Within r²SCAN+U, ZnV2O4 (I41/a) is found to have a net moment of 0.00 μB per atom.
Within DFT-r2SCAN, Ti2MnCo (#123) is found to have a net moment of 0.00 μB per atom.
Ti2W3C3 (C2/m) was studied in DFT-r2SCAN, where its net moment equals 0.00 μB per atom.
La2FeSn4 (#38) was studied in DFT-r2SCAN, where its net moment equals 0.00 μB per atom.
Within DFT-r2SCAN, Sr2VH6 (Fm-3m) is found to have a net moment of 0.00 μB per atom.
Within r²SCAN+U, CaNiPt3O8 (#166) is found to have a net moment of 0.00 μB per atom.
NaPuTeSe (R3m) was studied in r²SCAN+rVV10, where its net moment equals 1.25 μB per atom.
MnPtNi2 (#123) (pressure: 2.5 GPa) was studied in DFT-PBEsol, where its net moment equals 1.13 μB per atom.